DFT results

formula & symmetry & functional & result \\
\hline
Fe2O3 & R-3c & SevenNet-0 (machine-learned potential) & unit-cell volume (hexagonal axes, Z = 6) 320.1 Å³ \\
Ca$_{2}$PdBr$_{6}$ & C2/m & r²SCAN+rVV10 & cell volume 535.3 Å³; number of formula units Z 2; volume per atom 29.74 Å³ \\
Sn$_{3}$TiS$_{4}$Se$_{4}$ & P-3m1 & r²SCAN+D3(BJ) & cell volume (Z = 1) 284.2 Å³ \\
diamond-cubic germanium & Fd-3m & rev-vdW-DF2 & cell volume 193.2 Å³; number of atoms in the cell 8 \\
Y2O2Te & I4/mmm & MACE-MPA-0 (machine-learned potential) & cell volume (10 atoms) 192.7 Å³ \\
ZnHfSe$_{3}$ & Cmc2$_{1}$ & HSE06+D3 & unit cell volume 468.0 Å³; number of atoms in the cell 20 \\
Ge$_{5}$Si & P-3m1 & LDA & unit-cell volume 264.7 Å³; number of atoms in the cell 12 \\
Nb$_{2}$TaMo$_{6}$ & C2/m & PET-OMat-S (machine-learned potential) & conventional cell volume 297.4 Å³; number of atoms in the cell 18 \\
Mg2SnTe3 & P-3m1 & PBEsol & conventional cell volume (6 atoms) 166.3 Å³ \\
GaVS4 & Pnc2 & r2SCAN & unit cell volume (Z = 2) 214.5 Å³; volume per atom 17.87 Å³ \\
C8H18N3OP & P-1 & r²SCAN+rVV10 & unit-cell volume (62 atoms) 526.4 Å³ \\
RbGa$_{12}$As$_{11}$ & Pm-3n & r²SCAN+rVV10 & cell volume 1210 Å³; number of atoms in the cell 48; volume per atom 25.21 Å³ \\
Rb11La8Ta12O47(OH) & P1 & HSE06 & conventional cell volume 1502 Å³; number of atoms in the cell 80 \\
nickel(II) tungstate & P2/c & r²SCAN+rVV10 & conventional cell volume (Z = 2) 125.9 Å³ \\
In$_{2}$BAs$_{3}$ & P3m1 & PBEsol & cell volume (Z = 1) 139.4 Å³ \\
CaGaGe & P-6m2 & r2SCAN & cell volume V 66.60 Å³; number of atoms in the cell 3 \\